Compound, Space group, Method, Result
Ag8MgAl7O16, C2/m, r²SCAN, unit cell volume (64 atoms) 710.4 Å³
Ta14MoW, Cmmm, r²SCAN, unit cell volume 569.2 Å³; number of atoms in the cell 32
C17H12ClN3O5, P-1, r2SCAN+rVV10, unit cell volume 775.2 Å³; number of formula units Z 2; volume per atom 10.20 Å³
CuSe, Fm-3m, GGA-PBEsol, unit cell volume 129.0 Å³; number of atoms in the cell 8
BiSeCl, Pnma, r2SCAN+rVV10, unit cell volume (12 atoms) 318.8 Å³
CaHgMo2O8, P-1, r2SCAN+rVV10, unit cell volume (24 atoms) 306.5 Å³
WO3, P4/nmm, GGA-PBE, unit cell volume (Z = 2) 114.6 Å³; volume per atom 14.33 Å³
MnPd, P4/mmm, GGA-PBEsol, unit cell volume (Z = 1) 27.95 Å³; volume per atom 13.97 Å³
FeGa2Si, P63/mmc, vdW-DF3-opt1, unit cell volume 108.9 Å³; number of formula units Z 2; volume per atom 13.62 Å³
Ga3AlP4, Cm, SevenNet-0 (machine-learned potential), unit cell volume 333.9 Å³; number of atoms in the cell 16; volume per atom 20.87 Å³
Ga3Al2P2Sb3, R3m, r²SCAN, "unit cell volume (hexagonal axes, 30 atoms) 763.0 Å³"
HgMgZnS3, Cm, HSE06, unit cell volume 547.5 Å³; number of atoms in the cell 24